Task: estimate the HSE06 hybrid DFT result for MgGa2S2Se2 (P1).
Answer: unit cell volume (Z = 1) 168.9 Å³

Q: What does r2SCAN meta-GGA give for Ba8CdGe3 (Pm)?
A: The unit cell volume is 487.1 Å³ and the number of atoms in the cell is 12.

Task: estimate the DFT (PBE) result for Mo2Ag2Cu (I4mm).
Answer: unit cell volume (Z = 2) 156.0 Å³

Q: What does DFT-LDA give for Sc3TiO (Pm-3m) (remark: not the ground state; doubtful)?
A: The unit cell volume (Z = 1) is 81.58 Å³ and the volume per atom is 16.32 Å³.

Q: What does r²SCAN+rVV10 give for CsSb2S4 (P-1)?
A: The unit cell volume (14 atoms) is 394.0 Å³.

Q: What does DFT (PBEsol) give for TaAsP (P-1)?
A: The unit cell volume (Z = 2) is 100.1 Å³.

Q: What does r2SCAN meta-GGA give for K2Li2PuO4 (C2/m)?
A: The unit cell volume is 254.9 Å³ and the number of formula units Z is 2.

Q: What does r2SCAN meta-GGA give for LiCuO2 (C2/m)?
A: The unit cell volume (8 atoms) is 74.40 Å³ and the volume per atom is 9.300 Å³.